Computed values

According to r²SCAN+U, tetragonal Ba₂FeO₄ in I4/mmm has an elastic constant (C11) of 167 GPa, an elastic constant (C12) of 78.5 GPa, an elastic constant (C13) of 65.7 GPa, an elastic constant (C33) of 168 GPa, an elastic constant (C44) of 37.4 GPa and an elastic constant (C66) of 81.3 GPa. According to DFT (r2SCAN), tetragonal Y₂Cu₃ZnAl₄ in P4̄m2 has an elastic constant (C11) of 172 GPa, an elastic constant (C12) of 42.6 GPa, an elastic constant (C13) of 77.7 GPa, an elastic constant (C33) of 136 GPa, an elastic constant (C44) of 49.5 GPa and an elastic constant (C66) of 49.1 GPa. At the r²SCAN+rVV10 level, triclinic C₂₀H₁₇N₃O₃ in P1 shows an elastic constant (C45) of 1.6 GPa, an elastic constant (C46) of -1.9 GPa and an elastic constant (C56) of -3.2 GPa. According to DFT (r2SCAN), ZrMoAl in Imma has an elastic constant (C44) of 92.1 GPa, an elastic constant (C55) of 80.2 GPa and an elastic constant (C66) of 70.4 GPa. According to DFT (r2SCAN), monoclinic Y₆PtP₂S₃ in C2/m has an elastic constant (C11) of 171 GPa, an elastic constant (C12) of 37.7 GPa, an elastic constant (C13) of 41.4 GPa, an elastic constant (C22) of 159 GPa, an elastic constant (C23) of 73.5 GPa and an elastic constant (C33) of 152 GPa. According to r²SCAN+rVV10, monoclinic C₂H₃O₇PU in P2₁/c has an elastic constant (C44) of 11.9 GPa, an elastic constant (C55) of 17.5 GPa, an elastic constant (C66) of 22.1 GPa, an elastic constant (C15) of -7.9 GPa, an elastic constant (C25) of -8.0 GPa and an elastic constant (C35) of -0.8 GPa. According to DFT (r2SCAN), orthorhombic HfTiFe in Imma has an elastic constant (C44) of 72.6 GPa, an elastic constant (C55) of 41.0 GPa and an elastic constant (C66) of 62.6 GPa. At the DFT (r2SCAN) level, rhombohedral Th₂Ni₇ in R3̄m shows an elastic constant (C11) of 247 GPa, an elastic constant (C12) of 134 GPa, an elastic constant (C13) of 105 GPa, an elastic constant (C33) of 243 GPa, an elastic constant (C44) of 53.8 GPa and an elastic constant (C14) of 6.2 GPa. According to DFT (r2SCAN), tetragonal Ti₃Ni₄Sb₄ in I4̄2m has an elastic constant (C11) of 216 GPa, an elastic constant (C12) of 83.7 GPa, an elastic constant (C13) of 80.9 GPa, an elastic constant (C33) of 209 GPa, an elastic constant (C44) of 69.4 GPa and an elastic constant (C66) of 74.0 GPa. At the DFT (r2SCAN) level, Hf5NbC6 in C2/m shows an elastic constant (C44) of 211 GPa, an elastic constant (C55) of 210 GPa, an elastic constant (C66) of 204 GPa, an elastic constant (C15) of -9.6 GPa, an elastic constant (C25) of 10.1 GPa and an elastic constant (C35) of 0.1 GPa. At the DFT (r2SCAN) level, orthorhombic Y₅ScAl₆ in Immm shows an elastic constant (C11) of 142 GPa, an elastic constant (C12) of 58.8 GPa, an elastic constant (C13) of 1.4 GPa, an elastic constant (C22) of 91.3 GPa, an elastic constant (C23) of 56.2 GPa and an elastic constant (C33) of 146 GPa. According to DFT (r2SCAN), fluorite-type ytterbium dihydride has an elastic constant (C11) of 112 GPa, an elastic constant (C12) of 30.2 GPa and an elastic constant (C44) of 51.2 GPa. According to r²SCAN+rVV10, triclinic C₁₂H₂₆Br₂CaN₆O₈ in P1̄ has an elastic constant (C11) of 34.2 GPa, an elastic constant (C12) of 10.3 GPa, an elastic constant (C13) of 12.1 GPa, an elastic constant (C22) of 23.7 GPa, an elastic constant (C23) of 12.1 GPa and an elastic constant (C33) of 44.1 GPa. At the r²SCAN+U level, triclinic ZnCo₂SbO₆ in P1 shows an elastic constant (C45) of -1.6 GPa, an elastic constant (C46) of 3.2 GPa and an elastic constant (C56) of -16.6 GPa. According to r²SCAN+rVV10 and r²SCAN, rhombohedral ZrP₂Se₆ in R3 has an elastic constant (C11) of 52.3 GPa, an elastic constant (C12) of 17.5 GPa, an elastic constant (C13) of 2.3 GPa, an elastic constant (C33) of 25.6 GPa, an elastic constant (C44) of 7.9 GPa and an elastic constant (C14) of -0.4 GPa. According to DFT (r2SCAN), monoclinic MgNiIn₃ in P2₁/m has an elastic constant (C11) of 75.5 GPa, an elastic constant (C12) of 50.2 GPa, an elastic constant (C13) of 56.5 GPa, an elastic constant (C22) of 99.3 GPa, an elastic constant (C23) of 50.1 GPa and an elastic constant (C33) of 98.0 GPa. According to DFT (r2SCAN), Mg5RhPt4 in P4/mmm (remark: elastically unstable) has an elastic constant (C11) of 98.2 GPa, an elastic constant (C12) of 179 GPa, an elastic constant (C13) of 111 GPa, an elastic constant (C33) of 204 GPa, an elastic constant (C44) of 83.8 GPa and an elastic constant (C66) of 89.3 GPa. According to r²SCAN+rVV10, Na2Ga2GeSe6 in Fdd2 has an elastic constant (C11) of 57.0 GPa, an elastic constant (C12) of 18.9 GPa, an elastic constant (C13) of 26.7 GPa, an elastic constant (C22) of 47.0 GPa, an elastic constant (C23) of 15.1 GPa and an elastic constant (C33) of 32.2 GPa. At the r²SCAN+U level, triclinic SrFe(SeO₄)₂ in P1̄ shows an elastic constant (C45) of 1.3 GPa, an elastic constant (C46) of -1.4 GPa and an elastic constant (C56) of -9.5 GPa. At the DFT (r2SCAN) level, orthorhombic Sc₅Mo₂C₇ in Cmmm shows an elastic constant (C44) of 123 GPa, an elastic constant (C55) of 55.5 GPa and an elastic constant (C66) of 87.9 GPa. According to DFT (r2SCAN), Nd3Si2S8Br in C2/c has an elastic constant (C11) of 78.2 GPa, an elastic constant (C12) of 38.7 GPa, an elastic constant (C13) of 31.1 GPa, an elastic constant (C22) of 87.9 GPa, an elastic constant (C23) of 47.6 GPa and an elastic constant (C33) of 86.9 GPa. According to r²SCAN+rVV10, triclinic C₂₀H₃₂CdN₄O₆S₂ in P1̄ has an elastic constant (C44) of 15.1 GPa, an elastic constant (C55) of 6.4 GPa, an elastic constant (C66) of 6.9 GPa, an elastic constant (C14) of 1.0 GPa, an elastic constant (C15) of 0.7 GPa and an elastic constant (C16) of -1.5 GPa. At the DFT (r2SCAN) level, MgMnB4 in Cmmm shows an elastic constant (C44) of 130 GPa, an elastic constant (C55) of 157 GPa and an elastic constant (C66) of 164 GPa. According to DFT (r2SCAN), hexagonal ScAuGa in P6̄m2 has an elastic constant (C11) of 220 GPa, an elastic constant (C12) of 112 GPa, an elastic constant (C13) of 57.4 GPa, an elastic constant (C33) of 148 GPa and an elastic constant (C44) of 47.5 GPa. According to DFT (r2SCAN), monoclinic praseodymium orthotantalate in P2₁/c has an elastic constant (C44) of 117 GPa, an elastic constant (C55) of 55.2 GPa, an elastic constant (C66) of 8.6 GPa, an elastic constant (C15) of 3.1 GPa, an elastic constant (C25) of 13.0 GPa and an elastic constant (C35) of -16.1 GPa. At the DFT (r2SCAN) level, Zr3TiRu4 in Pmmm shows an elastic constant (C44) of 131 GPa, an elastic constant (C55) of 73.0 GPa and an elastic constant (C66) of 73.8 GPa. According to DFT (r2SCAN), orthorhombic Pd₄PtAg in Fddd has an elastic constant (C11) of 266 GPa, an elastic constant (C12) of 164 GPa, an elastic constant (C13) of 110 GPa, an elastic constant (C22) of 223 GPa, an elastic constant (C23) of 153 GPa and an elastic constant (C33) of 283 GPa. According to DFT (r2SCAN), triclinic Pd₈SnAs₂ in P1̄ has an elastic constant (C45) of -8.2 GPa, an elastic constant (C46) of 4.2 GPa and an elastic constant (C56) of 2.9 GPa. At the DFT (r2SCAN) level, rhombohedral Mg₂Al₃MoS₈ in R3̄m shows an elastic constant (C11) of 145 GPa, an elastic constant (C12) of 57.2 GPa, an elastic constant (C13) of 53.0 GPa, an elastic constant (C33) of 166 GPa, an elastic constant (C44) of 32.5 GPa and an elastic constant (C14) of 15.6 GPa. According to r²SCAN+rVV10, monoclinic C₁₄H₁₂CoF₂O₆ in P2₁/c has an elastic constant (C11) of 35.4 GPa, an elastic constant (C12) of 10.0 GPa, an elastic constant (C13) of 20.1 GPa, an elastic constant (C22) of 28.0 GPa, an elastic constant (C23) of 17.0 GPa and an elastic constant (C33) of 27.4 GPa. At the DFT (r2SCAN) level, orthorhombic AuRhSnSe₃ in Cmcm shows an elastic constant (C11) of 107 GPa, an elastic constant (C12) of 52.0 GPa, an elastic constant (C13) of 42.7 GPa, an elastic constant (C22) of 76.9 GPa, an elastic constant (C23) of 80.8 GPa and an elastic constant (C33) of 149 GPa. According to DFT (r2SCAN), monoclinic TlSbF₄ in P2₁/c has an elastic constant (C46) of -2.0 GPa.